r²SCAN+rVV10 predicts that CoSeCl (C2/m) (gap: G0W0, wavelength: 193, thickness: 500) has a calculated Kane energy E_P of the lowest direct interband transition of 0.00 eV.